MnRhP (Pnma); r2SCAN; largest atomic moment 3.58 μB; magnetisation 0.97 T; size of the spin polarisation at Fermi level 18 %; lead of parallel spins over the best other order 42.2 meV per magnetic atom [experiment: MnRhP (Fe2P type, P-62m): saturation moment per atom = 1 μB]
C24H32CoN10O10 (P-1); r2SCAN+rVV10; nearest neighbours (Co–N) 2.10 Å